Task: estimate the r²SCAN + spin-orbit coupling result for electrons in Sr(OH)Cl (P63mc).
Answer: Seebeck coefficient at 300 K (doping 1e+18 per cm³) -383 μV/K, Seebeck coefficient at 300 K (doping 1e+19 per cm³) -194 μV/K and Seebeck coefficient at 300 K (doping 1e+20 per cm³) -56 μV/K

Task: estimate the HSE06 + spin-orbit coupling result for holes in ScF3 (Pm-3m).
Answer: Seebeck coefficient at 300 K (doping 1e+18 per cm³) 819 μV/K, Seebeck coefficient at 300 K (doping 1e+19 per cm³) 621 μV/K, Seebeck coefficient at 300 K (doping 1e+20 per cm³) 423 μV/K and Seebeck coefficient at 300 K (doping 1e+21 per cm³) 229 μV/K

Q: What does HSE06 + spin-orbit coupling give for electrons in Ca6Se5S (C2/m)?
A: The Seebeck coefficient at 300 K (doping 1e+18 per cm³) is -488 μV/K, the Seebeck coefficient at 300 K (doping 1e+19 per cm³) is -293 μV/K, the Seebeck coefficient at 300 K (doping 1e+20 per cm³) is -120 μV/K and the Seebeck coefficient at 300 K (doping 1e+21 per cm³) is -28 μV/K.

Task: estimate the r²SCAN + spin-orbit coupling result for hole transport in trigonal AlLaTeO$_6$ (P$\bar{3}$1c, No. 163).
Answer: Seebeck coefficient at 300 K (doping 1e+18 per cm³) 773 μV/K, Seebeck coefficient at 300 K (doping 1e+19 per cm³) 575 μV/K, Seebeck coefficient at 300 K (doping 1e+20 per cm³) 376 μV/K and Seebeck coefficient at 300 K (doping 1e+21 per cm³) 177 μV/K